DFT results

Q: What does HSE06 hybrid DFT give for tetragonal CsCO (I4/mmm, tetragonal)?
A: The calculated band gap is 3.66 eV.

When Ga0.75Al0.25As (alloy, F-43m) is measured, the band gap is 1.81 eV (film, 300 K, direct, reflectivity).
Task: estimate the HSE06 hybrid DFT result for Ga3AlAs4 (P3m1).
Answer: calculated band gap 1.51 eV

Task: estimate the r2SCAN+U result for monoclinic La2CuPdO6 (P21/c, monoclinic).
Answer: formation energy -2.31 eV per atom

Q: What does r2SCAN+U give for V_Fe^{0} in orthorhombic Ca2FeO4 (Cmce, orthorhombic)?
A: The change of the net moment by a vacancy is -8 μB.

Task: estimate the rVV10 result for triclinic C4H6Cl10Sn4 (P-1, triclinic) (remark: without LO-TO splitting).
Answer: highest zone-center phonon frequency 3034 cm⁻¹

Task: estimate the r2SCAN+rVV10 result for orthorhombic Ba2GeN (Pnma, orthorhombic).
Answer: shear modulus 21.8 GPa, Young's modulus 55.1 GPa, Poisson ratio 0.27, density 5.45 g/cm³, hydrostatic bulk modulus 37.4 GPa and universal anisotropy index 0.73

Task: estimate the HSE06 + spin-orbit coupling result for mobile electrons in monoclinic CaZn(AsO4)F (C2/c, monoclinic).
Answer: highest power factor over relaxation time (300 K) 2.7 ×10¹⁰ W/(m K² s), highest power factor over relaxation time (600 K) 7.4 ×10¹⁰ W/(m K² s) and highest power factor over relaxation time (900 K) 13 ×10¹⁰ W/(m K² s)

Task: estimate the r2SCAN meta-GGA result for YbAuSi (Imm2).
Answer: reflectance (450 nm) 42 %, reflectance (550 nm) 43 %, reflectance (633 nm) 46 % and reflectance (650 nm) 46 %

Q: What does r2SCAN+rVV10 shifted to the HSE06 gap give for Ba5Sn2Te2 (Cmce)?
A: The refractive index at 589 nm (along a) is 3.37, the refractive index at 589 nm (along b) is 3.60 and the refractive index at 589 nm (along c) is 3.51.

Task: estimate the r2SCAN meta-GGA result for an a-SiO2/largely crystalline HfO2 stack with a dipole layer of 75% Nd/25% Dy oxide (remark: a learned potential made the glass).
Answer: threshold shift -0.584 V, added thickness 2.666 Å and energy per cation from its crystalline oxide -0.319 eV

Task: estimate the HSE06 hybrid DFT result for TbSeI (Pmmn) (remark: 4f levels left out).
Answer: calculated band gap 3.00 eV

Q: What does r2SCAN+rVV10 with HSE06 band edges give for hcp Er(10-11)/orthorhombic Ca3VN3(001) (remark: this method failed a lab check: a barrier's change between two metals on one substrate; 4f levels left out)?
A: The electron barrier is 0.457 eV and the hole barrier is 1.45 eV.

Task: estimate the HSE12s+SOC result for the (100) surface of orthorhombic Al5AsSb4 (Imm2, orthorhombic) (6.4 Å thick).
Answer: surface electron affinity 4.87 eV

Task: estimate the r2SCAN+rVV10 result for tetragonal LaHO (P4/nmm, tetragonal).
Answer: formation energy -2.43 eV per atom

Q: What does HSE06 hybrid DFT give for tetragonal Fr2NbBr5Cl (I4mm, tetragonal)?
A: The sizes of the largest moments within atomic spheres (Nb) is 0.63 μB.

Q: What does DFT-LDA give for tetragonal Sc3CoPt2 (P4/mmm, tetragonal)?
A: The net magnetic moment is 0.03 μB per atom.